Simulation summary

[r²SCAN] KCoAs [P4/nmm]: shear modulus = 9 GPa, Young's modulus = 23 GPa
[r2SCAN+SOC] Rb2HfBrCl5 [I4mm]: valence spin splitting = 0.00 meV, conduction split off energy = 0.28 eV, conduction spin splitting = 0.00 meV
[HSE06+SOC] Ba3Ge2B6O16 [P-1], hole carriers (remark: The holes are so heavy that they may hop rather than move in bands, which the calculation assumes): Seebeck coefficient at 900 K (doping 1e+18 per cm³) = 797 μV/K, Seebeck coefficient at 900 K (doping 1e+19 per cm³) = 598 μV/K, Seebeck coefficient at 900 K (doping 1e+20 per cm³) = 400 μV/K, Seebeck coefficient at 900 K (doping 1e+21 per cm³) = 199 μV/K
[r2SCAN+U] MnPtIrO6 [P-31c] (remark: metallic, and in good metals electrons carry most of the heat): bulk over shear modulus = 1.87, longitudinal sound speed = 4.51 km/s, transverse sound speed = 2.52 km/s, mean sound speed = 2.80 km/s, Debye temperature = 375 K, minimum lattice thermal conductivity = 1.1 W/(m K)
[AM05] CoPt3 [Pm-3m]: bulk modulus = 269 GPa
[r²SCAN] Sr2MgH6(01-11) surface [P-3m1], 2 H termination above H, from the bulk band edges: surface electron affinity = 1.73 eV
[r2SCAN+rVV10] C15H10Cl2N4O2 [P-1]: electrons per atom (filled shells, N 2p) = 3.5, band centre from the valence band top (filled shells, N 2p) = -4.23 eV, electrons per atom (filled shells, Cl 3p) = 5.1, band centre from the valence band top (filled shells, Cl 3p) = -3.61 eV
[r2SCAN+SOC] Ga2Al4O8(O2) [Pnnm], electrons: Seebeck coefficient at 300 K (doping 1e+18 per cm³) = -578 μV/K, Seebeck coefficient at 300 K (doping 1e+19 per cm³) = -381 μV/K, Seebeck coefficient at 300 K (doping 1e+20 per cm³) = -195 μV/K, Seebeck coefficient at 300 K (doping 1e+21 per cm³) = -62 μV/K